1. wurtzite GaN (P6<sub>3</sub>mc, hexagonal): PET-MAD-S 1.6 (machine-learned potential) cell volume V (Z = 2) 45.48 Å³
2. dwornikite (NiSO<sub>4</sub>·H<sub>2</sub>O): vdW-DF-cx unit cell volume (Z = 4) 338.8 Å³, volume per atom 9.410 Å³
3. δ′-NbN: GGA-PBEsol volume of the unit cell (4 atoms) 41.50 Å³, volume per atom 10.37 Å³
4. HfYSbO<sub>6</sub> (P312, trigonal): r²SCAN volume of the conventional unit cell 119.0 Å³, number of formula units Z 1
5. PdI₂Br₂ (No. 65): rev-vdW-DF2 volume of the conventional unit cell (10 atoms) 309.5 Å³, volume per atom 30.95 Å³
6. Mn2PtCu (F222): HISS (remark: not the ground state) unit-cell volume 242.0 Å³, number of formula units Z 4
7. L12 AlNi<sub>3</sub>: revTPSS unit cell volume (Z = 1) 43.40 Å³
8. Ni<sub>4</sub>Se<sub>5</sub> (C222<sub>1</sub>, orthorhombic): r²SCAN volume of the conventional unit cell (Z = 4) 608.4 Å³
9. Ti<sub>2</sub>CN (R-3m, rhombohedral): r²SCAN unit cell volume (hexagonal axes) 117.5 Å³, number of atoms in the cell 12
10. Bi<sub>3</sub>RhCo (Cmmm, orthorhombic): LDA cell volume V 438.8 Å³, number of atoms in the cell 20
11. NiPdHf<sub>2</sub>Si<sub>2</sub> (R3m, rhombohedral): LAK unit-cell volume (hexagonal axes) 316.3 Å³, number of formula units Z 3
12. BiAg<sub>4</sub>K<sub>2</sub>As (Pmm2, orthorhombic): HSE unit cell volume 229.3 Å³, number of atoms in the cell 8